Calculations on p-type carriers in SSeSi in Ima2 with r2SCAN+SOC yield a highest power factor over relaxation time (300 K) of 12 ×10¹⁰ W/(m K² s), a highest power factor over relaxation time (600 K) of 23 ×10¹⁰ W/(m K² s) and a highest power factor over relaxation time (900 K) of 29 ×10¹⁰ W/(m K² s).
Calculations on conduction electrons in Se<sub>2</sub>SmTl in R-3m with r2SCAN+SOC yield a highest power factor over relaxation time (300 K) of 26 ×10¹⁰ W/(m K² s), a highest power factor over relaxation time (600 K) of 53 ×10¹⁰ W/(m K² s) and a highest power factor over relaxation time (900 K) of 79 ×10¹⁰ W/(m K² s).